Within DFT (PBEsol), Li2InAlSe3S (P1) is found to have an average electronic part of the relative permittivity of 5.424 and a zero-frequency electronic refractive index (directional average) of 2.329.
PtRhTe2 (R3m) was studied in r2SCAN+rVV10, where its principal EFG component Vzz at the Rh site equals -0.82 ×10²¹ V/m² and its EFG asymmetry parameter η at the Rh site equals 0.00.
Within r2SCAN+rVV10, BaCu2SnSeS3 (P1) (calculated at 300 K) is found to have a 50% quantile of the κL-weighted phonon frequency distribution of 32 cm⁻¹ and a 90% quantile of the κL-weighted phonon frequency distribution of 74 cm⁻¹.
BaAgAuF6 (C2) (under +2.25% shear between [001] and [010]) was studied in hybrid DFT (HSE06), where its lowest zone-center optical phonon frequency (negative if imaginary) equals 32.57 cm⁻¹.
RbBa4Sb3O (I4/mcm) was studied in r2SCAN+rVV10, where its elastic tensor component C11 equals 56.5 GPa, its elastic tensor component C12 equals 12.2 GPa, its elastic tensor component C13 equals 16.4 GPa, its elastic tensor component C33 equals 50.6 GPa, its elastic tensor component C44 equals 18.8 GPa and its elastic tensor component C66 equals 14.3 GPa.
Within r2SCAN+rVV10, C9H7BrN2O (P2_1/c) is found to have an energy above the ground-state hull of 343 meV per atom, an atomization energy per atom of 5.02 eV/atom and a mass density of 1.83 g/cc.
Within DFT (PBEsol), an isolated sheet of AgCoCl3 (Cmc2_1) (1L nanosheet) (remark: not the ground state) is found to have a largest local spin magnetic moment μ_spin of 2.385 μB.
Within r2SCAN+rVV10 with HSE06 band edges, a Cl vacancy defect in K2NiF4-type Rb2CdCl4 (Wyckoff position 4e (0, 0, 0.16), at the chemical potential limit most favorable to the defect) is found to have a defect formation energy of the +1 charge state for EF at the valence band edge of -2.42 eV and a defect formation energy of the -1 charge state for EF at the valence band edge of 4.85 eV.
Ba2GeTe4 (P2_1/m) was studied in DFT (LDA) (remark: doubtful: it includes the strain energy of another functional's geometry), where its formation enthalpy equals -1.0 eV/atom.
Within DFT (r2SCAN), Rb4KNaBi2 (P-6m2) is found to have a mass density of 3.665 g/cc, a ⟨dNN⟩ of 3.677 Å, a unit cell dimension a of 6.072 Å, a cell parameter along the c axis of 11.66 Å and a ⟨d⟩ from the Bi site to its 11 NNs of 3.848 Å.
IrAg7 (Fm-3m) (in the IrPd7 lattice) was studied in hybrid DFT (HSE06), where its calculated VBM–CBM gap equals 0.0 eV.
Within hybrid DFT (HSE06), MgGaVO4 (Imma) is found to have a calculated Eg (direct) of 3.28 eV.
Electrons in La2Bi4O9 (C2) was studied in r2SCAN+SOC, where its Seebeck coefficient S at T = 600 K and doping concentration 1e+18 cm⁻³ equals -694 μV/K, its Seebeck coefficient S at T = 600 K and doping concentration 1e+19 cm⁻³ equals -495 μV/K, its Seebeck coefficient S at T = 600 K and doping concentration 1e+20 cm⁻³ equals -297 μV/K and its Seebeck coefficient S at T = 600 K and doping concentration 1e+21 cm⁻³ equals -109 μV/K.
La2MnC4 (Ibam) was studied in DFT (r2SCAN), where its smallest carbon–carbon separation d_min equals 1.35 Å, its nearest-neighbour bond length d(Mn–C) equals 2.07 Å and its nearest-neighbour bond length d(La–C) equals 2.56 Å.
Ag2W2O7 (P-1) (at 300 K) was studied in DFT (r2SCAN), where its κph equals 1.2 W m⁻¹ K⁻¹, its monoisotopic lattice thermal conductivity equals 1.2 W m⁻¹ K⁻¹, its lattice thermal conductivity at a grain size of 100 nm equals 1.1 W m⁻¹ K⁻¹, its lattice component of thermal diffusivity equals 0.50 mm²/s, its isochoric volumetric heat capacity equals 2.35 MJ/(m³ K) and its heat-capacity-weighted relative anharmonic linewidth (% of phonon frequency) equals 4.7.
CdSe(10-10) (P6_3mc) on GdVO4(100) (I4_1/amd) was studied in r2SCAN+rVV10 with HSE06 band edges (remark: 4f levels left out), where its valence band offset of CdSe with respect to GdVO4 equals 2.78 eV and its conduction band offset of CdSe with respect to GdVO4 equals -0.225 eV.
Within r2SCAN+rVV10, In2GaSe4 (I-42m) is found to have a density of states at the Fermi level of 0.33 per eV per atom.
Within r2SCAN+U, Li3Ni2CoO6 (C2/m) is found to have an electron effective mass along the c axis of 1.9 m_0, a conduction-band effective mass along b of 2.7 m_0 and an electron effective mass perpendicular to the bc plane of 39 m_0.
Within DFT (r2SCAN), Mn2Ni2H (Cmce) is found to have a mass density of 7.35 g/cc, a ΔE vs. competing phases of 35 meV per atom, an atomization energy per atom of 3.82 eV/atom and a density of states at the Fermi level of 0.35 per eV per atom.
Within r2SCAN+rVV10, SiBCP (Pmn2_1) is found to have a mass density of 3.10 g/cc and an atomization energy per atom of 5.92 eV/atom.
Within DFT (r2SCAN), ThCr2Si2-type ScCo2Si2 is found to have a shear modulus μ of 106 GPa and an E-modulus of 263 GPa.
Within DFT (PBEsol), ScCu2GaO4 (P-3m1) (remark: doubtful) is found to have a harmonic mean of the directional hole effective masses of 1.041 m_0.
Within r2SCAN shifted to the HSE06 gap, Ca4AsS2Cl (I4/mmm) is found to have a refractive index n (λ → ∞) of 2.27, an optical dielectric constant of 5.17, a real part of the complex refractive index at 589 nm of 2.48, a Δn (long-wavelength limit) of 0.027, a birefringence Δn at 589 nm of 0.105 and an E_onset (direct absorption, α = 1/μm) of 2.29 eV.
Sc6AsP5 (C2/m) was studied in DFT (r2SCAN), where its reflectance (λ = 450 nm) equals 40 %, its reflectance (λ = 550 nm) equals 41 %, its reflectance (λ = 633 nm) equals 42 % and its reflectance (λ = 650 nm) equals 42 %.
Within DFT (r2SCAN), La3Rh4Zn4 (Immm) is found to have a plasma frequency of 3.40 eV, an rms band velocity at the Fermi level of 4.32 ×10⁵ m/s, a ρλ of 19.8 ×10⁻¹⁶ Ω m², a ħω_p,min of 2.54 eV, a maximum plasma frequency of 3.94 eV and a resistivity–mean free path product along the best axis of 15.0 ×10⁻¹⁶ Ω m².
TlAlPAs (R3m) was studied in DFT (PBEsol) (remark: without LO-TO splitting), where its highest optical phonon frequency at Γ equals 408 cm⁻¹.
Within DFT (r2SCAN), Y3RhGa5 (P-62m) is found to have an avg. Im ε_inter for λ from 800 to 2500 nm of 26.
Within r2SCAN+U, Ba3Mn2V4O14F2 (C2/m) is found to have a cv at 298 K of 0.487 J g⁻¹ K⁻¹.
Experiment gives unstrained CaMgPO4F (isokite, C2/c) a refractive index of 1.594 (at 589 nm, monoclinic). isokite (CaMgPO4F) (under +2.25% shear between [100] and [010]) was studied in DFT (PBEsol), where its lowest zone-center optical phonon frequency (negative if imaginary) equals 62.68 cm⁻¹, its average electronic part of the relative permittivity equals 2.786 and its zero-frequency electronic refractive index (directional average) equals 1.669.
CuSbS2 (C2/c) was studied in r2SCAN+rVV10, where its principal EFG component Vzz at the Sb site equals -23.3 ×10²¹ V/m², its EFG asymmetry parameter η at the Sb site equals 0.14, its modulus of the antimony nuclear quadrupole coupling e²Qq/h equals 306 MHz and its position of the highest-frequency peak in the antimony NQR spectrum equals 91.3 MHz.
Within hybrid DFT (HSE06), MgVO3 (Cmcm) (under uniaxial strain of -3% in the [001] direction) is found to have a unit cell dimension a of 5.259 Å, a b-axis length of 10.21 Å, a cell parameter along the c axis of 5.061 Å, a mass density of 3.014 g/cc, a ⟨dNN⟩ of 1.812 Å and a distance from vanadium to the closest atom in its first coordination shell of 1.638 Å.
The (10-10) surface of La3CuGeS7 (P63) was studied in DFT (r2SCAN) (remark: on (10−10), next to La and S), where its r²SCAN barrier height ΔE‡ for dissociating adsorbed H2 equals 0.73 eV, its energy barrier for dissociating gaseous H2 on the surface (r²SCAN) equals 0.592 eV, its dissociative chemisorption energy of H2 with fragments on neighbouring sites at the r²SCAN level equals 0.54 eV and its ETS for H2 dissociation in r2SCAN equals 0.59 eV.